Calculated properties

## amorphous C56H33B11 at 2.242 g/cm³
r2SCAN+rVV10 results
remark: a learned potential made the glass; the glass is under strong stress
vibrational entropy (300 K): 0.556 k_B per atom
E<sub>ZPE</sub>: 211 meV per atom

## a-Ti<sub>0.48</sub>Lu<sub>0.4</sub>Zr<sub>0.12</sub>O<sub>1.8</sub>
r2SCAN+rVV10 results
remark: a learned potential made the glass
vibrational entropy (300 K): 2.36 k_B per atom
E<sub>ZPE</sub>: 68.5 meV per atom

## amorphous silicon-hydrogen (71 at.% Si and 29 at.% H, mass density 2.056 g cm⁻³)
r2SCAN+rVV10 results
remark: a learned potential made the glass
vibrational entropy (300 K): 1.98 k_B per atom
E<sub>ZPE</sub>: 102 meV per atom

## a-Si<sub>0.6</sub>Sr<sub>0.24</sub>Ca<sub>0.16</sub>O<sub>1.6</sub>
r2SCAN+rVV10 results
remark: a learned potential made the glass
vibrational entropy (300 K): 2.15 k_B per atom
E<sub>ZPE</sub>: 87.2 meV per atom

## a-Ge<sub>0.35</sub>As<sub>0.33</sub>Te<sub>0.32</sub>
r2SCAN+rVV10 results
remark: a learned potential made the glass
vibrational entropy (300 K): 5.00 k_B per atom
E<sub>ZPE</sub>: 24.9 meV per atom

## amorphous Si33H28N28C11 at 2.725 g/cm³
r2SCAN+rVV10 results
remark: a learned potential made the glass
vibrational entropy (300 K): 1.022 k_B per atom
E<sub>ZPE</sub>: 155 meV per atom

## a-In<sub>0.54</sub>Sn<sub>0.24</sub>Zn<sub>0.14</sub>Si<sub>0.08</sub>O<sub>1.59</sub>
r2SCAN+rVV10 results
remark: a learned potential made the glass
vibrational entropy (300 K): 2.55 k_B per atom
E<sub>ZPE</sub>: 66.0 meV per atom

## a-Te<sub>0.51</sub>As<sub>0.49</sub>
r2SCAN+rVV10 results
remark: a learned potential made the glass
vibrational entropy (300 K): 5.51 k_B per atom
E<sub>ZPE</sub>: 21.6 meV per atom